Simulation summary

Formula; Symmetry; Theory; Band narrowing at EF from r2SCAN to G0W0 [%]; Occupied band width W_occ (G0W0 starting from r²SCAN) [eV]; Quasiparticle renormalization factor Z at EF from G₀W₀ on top of r²SCAN
K2Sb3Te6; C2/m; G0W0 from r2SCAN; -2; 4.74; 0.679